Calculated properties

IrNi (space group I41/amd) was studied in r2SCAN, where its conventional cell volume (Z = 4) equals 99.41 Å³. Cd8Pb (space group I4/mmm) was studied in SevenNet-l3i5 (machine-learned potential), where its volume of the unit cell equals 438.2 Å³, its number of formula units Z equals 2 and its volume per atom equals 24.34 Å³. AuZn11Zr (space group C2/m) was studied in r2SCAN, where its unit cell volume equals 389.5 Å³, its number of atoms in the cell equals 26 and its volume per atom equals 14.98 Å³. Within PBEsol, CuSn2 (space group Fm-3m) is found to have a cell volume V (Z = 4) of 260.6 Å³. Mn2SeTe (space group Cm) was studied in PBEsol, where its volume of the conventional unit cell equals 203.5 Å³ and its number of formula units Z equals 2. In2Ni3 (space group P-3m1) was studied in MACE-MPA-0 (machine-learned potential), where its unit cell volume (Z = 1) equals 79.95 Å³. Within PET-MAD-S 1.6 (machine-learned potential), As3Ga3InN (space group Amm2) is found to have a volume of the unit cell of 337.3 Å³ and a number of formula units Z of 2. AlCu7 (space group Fm-3m) was studied in r2SCAN, where its conventional cell volume (32 atoms) equals 376.6 Å³. Within r2SCAN+rVV10, MgAl2Se4 (space group I-4) is found to have a conventional cell volume (14 atoms) of 351.1 Å³ and a volume per atom of 25.08 Å³. ErNiO2 (space group R-3m) was studied in PBEsol (remark: not the ground state), where its unit cell volume (hexagonal axes) equals 176.8 Å³, its number of atoms in the cell equals 12 and its volume per atom equals 14.73 Å³. Ca2InMgO (space group P4/mmm) was studied in r2SCAN+D3(BJ), where its unit-cell volume equals 102.0 Å³ and its number of formula units Z equals 1. Within r2SCAN, IrSe3Y (space group Cmcm) is found to have a cell volume (20 atoms) of 412.2 Å³ and a volume per atom of 20.61 Å³. Cl6LiNb (space group R-3) was studied in r2SCAN+D4, where its unit cell volume (hexagonal axes) equals 561.8 Å³, its number of formula units Z equals 3 and its volume per atom equals 23.41 Å³. Within r2SCAN+D3(BJ), ordered SnS1.5Se0.5 (space group Cm) is found to have a cell volume (12 atoms) of 286.1 Å³. Au4SnSb (space group F-43m) was studied in r2SCAN, where its volume of the conventional unit cell (24 atoms) equals 500.6 Å³. RbAlS2 (space group Ama2) was studied in PBEsol, where its cell volume V equals 493.3 Å³, its number of formula units Z equals 4 and its volume per atom equals 30.83 Å³. Within PBEsol, NaCdAs (space group F-43m) is found to have a unit cell volume of 276.6 Å³ and a number of atoms in the cell of 12. Within r2SCAN, Sc4As3Se (space group Cmmm) is found to have a conventional cell volume of 327.4 Å³ and a number of atoms in the cell of 16. Within r2SCAN, LiNbO3-type MgO3Ti is found to have a cell volume (hexagonal axes, 30 atoms) of 305.7 Å³ and a volume per atom of 10.19 Å³. AgBi3O6 (space group P2/m) was studied in r2SCAN, where its cell volume V equals 153.1 Å³ and its number of formula units Z equals 1. Within GFN1-xTB (tight binding), GaInP2 (space group P3m1) is found to have a unit cell volume of 193.1 Å³ and a number of formula units Z of 2. Within rev-vdW-DF2, F6FeGe2 (space group P-1) is found to have a conventional cell volume of 142.0 Å³ and a number of formula units Z of 1. LaNbO7Y2 (space group Cmcm) was studied in MACE-MPA-0 (machine-learned potential), where its unit cell volume equals 618.0 Å³ and its number of atoms in the cell equals 44. Within r2SCAN, O9Si4Sr (space group P-6c2) is found to have a volume of the conventional unit cell (28 atoms) of 333.2 Å³. LaPt2Be (space group P6222) was studied in r2SCAN, where its unit cell volume (Z = 3) equals 223.3 Å³ and its volume per atom equals 18.61 Å³. BaMg2N2 (space group P-3m1) was studied in r2SCAN, where its unit cell volume (Z = 1) equals 78.55 Å³. Within PET-OMAD-S (machine-learned potential), Al4As3B2N2P (space group P1) is found to have a unit-cell volume (12 atoms) of 177.6 Å³ and a volume per atom of 14.80 Å³. NiZrSnO6 (space group P321) was studied in r2SCAN+U+rVV10, where its cell volume equals 295.9 Å³ and its number of formula units Z equals 3. Al3Co2W (space group P4/mmm) was studied in LDA, where its cell volume (6 atoms) equals 73.55 Å³. ordered Hf0.5Ti0.5O2 (space group R-3m) was studied in PBE, where its volume of the unit cell (hexagonal axes, 18 atoms) equals 184.2 Å³ and its volume per atom equals 10.23 Å³. AlCu (space group P-6m2) was studied in EAM (force field), where its unit cell volume (Z = 1) equals 30.04 Å³ and its volume per atom equals 15.02 Å³. Within rev-vdW-DF2, KAu (space group I4/mmm) is found to have a unit-cell volume (8 atoms) of 378.5 Å³.